DFT results

PET-OMat-S (machine-learned potential) gives Ba2Mg4GaSn3 (P-4m2) a volume of the conventional unit cell of 290.7 Å³, a number of atoms in the cell of 10 and a volume per atom of 29.07 Å³.
PBEsol gives tetragonal EuCuSCl (P4/nmm) a volume of the conventional unit cell of 152.1 Å³ and a number of formula units Z of 2.
mBEEF predicts that Heusler TaCo2Al has a volume of the conventional unit cell (Z = 4) of 203.9 Å³ and a volume per atom of 12.74 Å³.
r2SCAN gives Sb2(HPO3)3 (P-1) a volume of the conventional unit cell of 485.5 Å³, a number of formula units Z of 2 and a volume per atom of 14.28 Å³.
PBEsol predicts that hexagonal ZrSiC2 (P6_3mc) has a volume of the conventional unit cell of 105.6 Å³ and a number of formula units Z of 2.
MACE-MPA-0 (machine-learned potential) gives tetragonal PbCaNb2O6 (P4/mmm) a volume of the conventional unit cell (10 atoms) of 134.8 Å³ and a volume per atom of 13.48 Å³.
EAM (force field) predicts that orthorhombic Fe5NiAl6 (Cmmm) has a volume of the conventional unit cell (Z = 2) of 322.0 Å³ and a volume per atom of 13.42 Å³.
r2SCAN gives tetragonal TaNbPd3 (P4mm) a volume of the conventional unit cell of 161.4 Å³ and a number of formula units Z of 2.